- Sn$_{3}$Pt$_{2}$Se$_{10}$ in P$\bar{3}$m1, (0001) biaxial strain, ε = -2%: rev-vdW-DF2 density of electronic states g(E) within roughly 0.4 eV on either side of the Fermi level 0.160 states/eV per atom, strain-induced change in total energy 8.099 meV per atom, average in-plane stress (tensile positive) -2.748 GPa
- CuPt$_{3}$O$_{6}$ in Cmmm: r2SCAN+U absolute local spin moment on Cu including SOC 0.60 μ_B, total spin moment (SOC included) 0.86 μB per formula unit